Simulation summary

Ba14Cu2In4N7 in P2/m, (010) surface, ending in 2 Ba (out of Ba7CuN2) over 2 In and, on the other side, ending in Ba5CuN2 (out of Ba7CuN2) over Ba9CuN6, Ba7CuN2, 2 In, Ba5CuIn4N4, 2 In, Ba7CuN2, Ba9CuN6, Ba7CuN2 and 2 In by r2SCAN+rVV10 -> γ_avg 0.68 J m-2, isotropic part of the mean tensile surface stress 0.3 N/m
Zr2NiAl3 (01-12) in #166, outermost layer Zr, subsurface 2 Al and, on the other side, outermost layer NiAl, subsurface Zr by DFT (r2SCAN) -> γ_avg 2.07 J m-2, isotropic part of the mean tensile surface stress 1.5 N/m